PBE gives ZrNbCl₆ [Fm-3m] a unit cell volume of 953.7 Å³, a number of formula units Z of 4 and a volume per atom of 29.80 Å³.

r2SCAN predicts that NiAs-type CoSb has a unit cell volume (Z = 2) of 66.96 Å³ and a volume per atom of 16.74 Å³.

r2SCAN+U gives Ag₃MnF₇ [Cm] a unit cell volume (Z = 2) of 304.7 Å³ and a volume per atom of 13.85 Å³.

r2SCAN predicts that Ca3Ag3AsSb2 [P-62m] has a unit cell volume (Z = 1) of 214.9 Å³ and a volume per atom of 23.87 Å³.

r2SCAN gives Al3As2P [Cmc21] a unit cell volume of 529.7 Å³, a number of atoms in the cell of 24 and a volume per atom of 22.07 Å³.

PBEsol predicts that Cd₃SSeTe [I4mm] has a unit-cell volume (12 atoms) of 280.7 Å³.

PBE+D3 predicts that K₃B₆O₁₀Cl [R3m] has a unit cell volume (hexagonal axes, 60 atoms) of 787.2 Å³.

r2SCAN gives Ru₂ZnSi [Fm-3m] a unit cell volume of 203.5 Å³, a number of formula units Z of 4 and a volume per atom of 12.72 Å³.

r2SCAN predicts that FeRuSb4 [P2/m] has a cell volume V of 126.7 Å³ and a number of formula units Z of 1.

PBEsol predicts that Ca₂Br₇Cl [P1] has a unit cell volume of 300.8 Å³ and a number of formula units Z of 1.

SevenNet-l3i5 (machine-learned potential) predicts that SnSiO4 [F-43m] has a cell volume (24 atoms) of 546.3 Å³.

r2SCAN gives Fe₂As [P4/nmm] a unit cell volume (6 atoms) of 83.86 Å³ and a volume per atom of 13.98 Å³.

PBEsol gives Hf₂VNbO₈ [Pmm2] a conventional cell volume of 123.6 Å³, a number of formula units Z of 1 and a volume per atom of 10.30 Å³.

revPBE+D3 predicts that spinel CdIn2O4 [Fd-3m] has a unit cell volume of 795.2 Å³ and a number of atoms in the cell of 56.

PBEsol gives Tl₂CdGeS₄ [I-42m] a conventional cell volume (16 atoms) of 383.4 Å³ and a volume per atom of 23.96 Å³.

r2SCAN gives CaCO3 [P-1] a unit-cell volume of 119.9 Å³ and a number of formula units Z of 2.